Calculations on Cs2WO4 (space group Pnma) with r2SCAN yield a shear modulus of 6.1 GPa, a Young's modulus of 16.6 GPa, a Poisson ratio of 0.37, a density of 5.19 g/cm³, a hydrostatic bulk modulus of 21.3 GPa and a universal anisotropy index of 6.4.